DFT results

Q: What does PBEsol give for HgZn2S2Se (R3m)?
A: The volume of the unit cell (hexagonal axes, 18 atoms) is 399.1 Å³.